In$_7$Te$_{10}$ in #155 by r2SCAN+rVV10 shifted to the HSE06 gap → RI (long-wavelength limit) 2.92, ion-clamped dielectric constant 8.52, refractive index n (λ = 589 nm) 3.45, long-wavelength Δn 0.024, birefringence Δn at 589 nm 0.002, energy at which direct absorption first reaches 1 per micrometre 1.81 eV
BaFeO$_3$ in #63 by r2SCAN+U (remark: has imaginary modes; without LO-TO splitting) → ω$_{max}$(Γ) 661 cm-1
Be$_2$SeS in #122 by r2SCAN → VB1–VB2 splitting 0.00 eV
interface between Ba$_{0.8}$Sc$_{0.2}$O$_{1.1}$ and 4H-SiC by r2SCAN (remark: a learned potential made the glass) → ρ (insulator) 4.83 g/cm3, high-frequency dielectric constant of the insulator 3.54